First-principles data

- CrFe₂Si₃ (space group Cmmm): PBEsol+DMFT Sommerfeld constant 48.456 mJ/(mol K²)
- Nb₈Rh(110) (space group I4/mmm), 6.8 Å thick: PBEsol+DMFT Sommerfeld constant 29.349 mJ/(mol K²)